Simulation summary

Bi2CdGeO6 (Pbcn, No. 60), temperature: 300 K | r2SCAN meta-GGA | lattice component of thermal conductivity (κ_l) 0.97 W/(m K) | k_L (no isotope scattering) 0.98 W/(m K) | κ_ph with boundary scattering for 100 nm grains 0.93 W/(m K) | lattice thermal diffusivity α_L 0.44 mm²/s | heat capacity at constant volume (C_v) 2.23 MJ/(m³ K) | specific-heat-weighted anharmonic phonon linewidth in percent of frequency 6.2
Sr4P2Se (Fd-3m, No. 227), temperature: 600 K | r2SCAN+rVV10 | lattice component of thermal conductivity (κ_l) 1.7 W/(m K) | k_L (no isotope scattering) 1.7 W/(m K) | κ_ph with boundary scattering for 100 nm grains 1.3 W/(m K) | lattice thermal diffusivity α_L 1.5 mm²/s | heat capacity at constant volume (C_v) 1.11 MJ/(m³ K) | specific-heat-weighted anharmonic phonon linewidth in percent of frequency 3.0
scheelite-type BaWO4 (I41/a), at 600 K | r2SCAN meta-GGA | lattice component of thermal conductivity (κ_l) 1.4 W/(m K) | k_L (no isotope scattering) 1.4 W/(m K) | κ_ph with boundary scattering for 100 nm grains 1.2 W/(m K) | lattice thermal diffusivity α_L 0.61 mm²/s | heat capacity at constant volume (C_v) 2.26 MJ/(m³ K) | specific-heat-weighted anharmonic phonon linewidth in percent of frequency 5.4
Fe2ZrO5 (Cmcm), at 600 K | r2SCAN+U | lattice component of thermal conductivity (κ_l) 3.5 W/(m K) | k_L (no isotope scattering) 3.5 W/(m K) | κ_ph with boundary scattering for 100 nm grains 2.6 W/(m K) | lattice thermal diffusivity α_L 1.1 mm²/s | heat capacity at constant volume (C_v) 3.10 MJ/(m³ K) | specific-heat-weighted anharmonic phonon linewidth in percent of frequency 7.5
Pr3Si2O8Cl (C2/c, No. 15), temperature: 300 K | r2SCAN meta-GGA | lattice component of thermal conductivity (κ_l) 1.8 W/(m K) | k_L (no isotope scattering) 1.9 W/(m K) | κ_ph with boundary scattering for 100 nm grains 1.5 W/(m K) | lattice thermal diffusivity α_L 0.88 mm²/s | heat capacity at constant volume (C_v) 2.10 MJ/(m³ K) | specific-heat-weighted anharmonic phonon linewidth in percent of frequency 3.2
distrontium germanide (Fm-3m, No. 225), temperature: 600 K | r2SCAN meta-GGA | lattice component of thermal conductivity (κ_l) 1.8 W/(m K) | k_L (no isotope scattering) 1.8 W/(m K) | κ_ph with boundary scattering for 100 nm grains 1.5 W/(m K) | lattice thermal diffusivity α_L 1.6 mm²/s | heat capacity at constant volume (C_v) 1.11 MJ/(m³ K) | specific-heat-weighted anharmonic phonon linewidth in percent of frequency 6.4
AgZnInF6 (P-31c, No. 163), temperature: 300 K | r2SCAN meta-GGA | a-axis lattice thermal conductivity 1.5 W/(m K) | b-axis lattice thermal conductivity 1.5 W/(m K) | phonon thermal conductivity parallel to c 0.89 W/(m K)
MnCrTi(PO4)3 (R3c, No. 161), temperature: 600 K | r2SCAN+U | a-axis lattice thermal conductivity 2.1 W/(m K) | b-axis lattice thermal conductivity 2.1 W/(m K) | phonon thermal conductivity parallel to c 1.9 W/(m K)
CaFe2(P2O7)2 (P-1, No. 2), temperature: 600 K | r2SCAN+U | a-axis lattice thermal conductivity 1.7 W/(m K) | b-axis lattice thermal conductivity 1.9 W/(m K) | phonon thermal conductivity parallel to c 1.5 W/(m K)
YBiO4 (P2_1/c, No. 14), temperature: 300 K | r2SCAN meta-GGA | a-axis lattice thermal conductivity 2.0 W/(m K) | b-axis lattice thermal conductivity 2.8 W/(m K) | phonon thermal conductivity parallel to c 3.3 W/(m K)
Sr3ZnNiO6 (R-3c, No. 167), temperature: 300 K | r2SCAN+U | a-axis lattice thermal conductivity 4.1 W/(m K) | b-axis lattice thermal conductivity 4.1 W/(m K) | phonon thermal conductivity parallel to c 5.6 W/(m K)
GaAlAsP (R3m, No. 160), temperature: 600 K | r2SCAN meta-GGA | a-axis lattice thermal conductivity 23 W/(m K) | b-axis lattice thermal conductivity 23 W/(m K) | phonon thermal conductivity parallel to c 20 W/(m K)
Ca3Si9B36C (R3m, No. 160), temperature: 300 K | r2SCAN meta-GGA | lattice component of thermal conductivity (κ_l) 35 W/(m K) | k_L (no isotope scattering) 37 W/(m K) | κ_ph with boundary scattering for 100 nm grains 9.9 W/(m K) | lattice thermal diffusivity α_L 16 mm²/s | heat capacity at constant volume (C_v) 2.18 MJ/(m³ K) | specific-heat-weighted anharmonic phonon linewidth in percent of frequency 0.27
NiAu2F8 (P2_1/c, No. 14), temperature: 600 K | r2SCAN+U | lattice component of thermal conductivity (κ_l) 1.1 W/(m K) | k_L (no isotope scattering) 1.1 W/(m K) | κ_ph with boundary scattering for 100 nm grains 1.0 W/(m K) | lattice thermal diffusivity α_L 0.39 mm²/s | heat capacity at constant volume (C_v) 2.85 MJ/(m³ K) | specific-heat-weighted anharmonic phonon linewidth in percent of frequency 7.9
Al7BN8 (Cm, No. 8), temperature: 600 K | r2SCAN meta-GGA | lattice component of thermal conductivity (κ_l) 20 W/(m K) | k_L (no isotope scattering) 20 W/(m K) | κ_ph with boundary scattering for 100 nm grains 13 W/(m K) | lattice thermal diffusivity α_L 5.6 mm²/s | heat capacity at constant volume (C_v) 3.62 MJ/(m³ K) | specific-heat-weighted anharmonic phonon linewidth in percent of frequency 1.4
β-thulium disilicate, temperature: 300 K | r2SCAN meta-GGA | a-axis lattice thermal conductivity 11 W/(m K) | b-axis lattice thermal conductivity 6.8 W/(m K) | phonon thermal conductivity parallel to c 9.1 W/(m K)
SrMnSi2O6 (C2/c), at 300 K | r2SCAN+U | a-axis lattice thermal conductivity 4.0 W/(m K) | b-axis lattice thermal conductivity 3.3 W/(m K) | phonon thermal conductivity parallel to c 5.7 W/(m K)
nickel tantalate (P321, No. 150), temperature: 300 K | r2SCAN+U | lattice component of thermal conductivity (κ_l) 7.6 W/(m K) | k_L (no isotope scattering) 7.6 W/(m K) | κ_ph with boundary scattering for 100 nm grains 4.2 W/(m K) | lattice thermal diffusivity α_L 2.7 mm²/s | heat capacity at constant volume (C_v) 2.84 MJ/(m³ K) | specific-heat-weighted anharmonic phonon linewidth in percent of frequency 1.7
Li2CuSb (F-43m), at 300 K | r2SCAN meta-GGA | lattice component of thermal conductivity (κ_l) 3.9 W/(m K) | k_L (no isotope scattering) 3.9 W/(m K) | κ_ph with boundary scattering for 100 nm grains 3.3 W/(m K) | lattice thermal diffusivity α_L 1.6 mm²/s | heat capacity at constant volume (C_v) 2.40 MJ/(m³ K) | specific-heat-weighted anharmonic phonon linewidth in percent of frequency 3.1
CsNaS (P4/nmm, No. 129), temperature: 300 K | r2SCAN+rVV10 | lattice component of thermal conductivity (κ_l) 1.7 W/(m K) | k_L (no isotope scattering) 1.7 W/(m K) | κ_ph with boundary scattering for 100 nm grains 1.3 W/(m K) | lattice thermal diffusivity α_L 1.3 mm²/s | heat capacity at constant volume (C_v) 1.35 MJ/(m³ K) | specific-heat-weighted anharmonic phonon linewidth in percent of frequency 3.1
Rb2NaMnF6 (I4/mmm, No. 139), temperature: 300 K | r2SCAN+U | lattice component of thermal conductivity (κ_l) 1.6 W/(m K) | k_L (no isotope scattering) 1.6 W/(m K) | κ_ph with boundary scattering for 100 nm grains 1.4 W/(m K) | lattice thermal diffusivity α_L 0.67 mm²/s | heat capacity at constant volume (C_v) 2.45 MJ/(m³ K) | specific-heat-weighted anharmonic phonon linewidth in percent of frequency 5.4
SrCaTi2O6 (Pmc2_1, No. 26), temperature: 300 K | r2SCAN meta-GGA | lattice component of thermal conductivity (κ_l) 3.4 W/(m K) | k_L (no isotope scattering) 3.4 W/(m K) | κ_ph with boundary scattering for 100 nm grains 3.2 W/(m K) | lattice thermal diffusivity α_L 1.2 mm²/s | heat capacity at constant volume (C_v) 2.82 MJ/(m³ K) | specific-heat-weighted anharmonic phonon linewidth in percent of frequency 4.1
Cu2ZnO4 (Fd-3m, No. 227), temperature: 600 K | r2SCAN meta-GGA | lattice component of thermal conductivity (κ_l) 16 W/(m K) | k_L (no isotope scattering) 16 W/(m K) | κ_ph with boundary scattering for 100 nm grains 8.6 W/(m K) | lattice thermal diffusivity α_L 4.1 mm²/s | heat capacity at constant volume (C_v) 3.81 MJ/(m³ K) | specific-heat-weighted anharmonic phonon linewidth in percent of frequency 1.6
Ga3AsTeSe2 (Cm, No. 8), temperature: 600 K | r2SCAN+rVV10 | lattice component of thermal conductivity (κ_l) 3.1 W/(m K) | k_L (no isotope scattering) 3.1 W/(m K) | κ_ph with boundary scattering for 100 nm grains 2.2 W/(m K) | lattice thermal diffusivity α_L 1.9 mm²/s | heat capacity at constant volume (C_v) 1.60 MJ/(m³ K) | specific-heat-weighted anharmonic phonon linewidth in percent of frequency 2.2